First-principles data

| compound | space group | functional | total magnetic moment [μB/formula unit] |
|---|---|---|---|
| magnesium hexafluorozirconate (MgZrF6) | Fm-3m | r2SCAN | 0.00 |
| YTiO3I | C2/m | r2SCAN | 0.00 |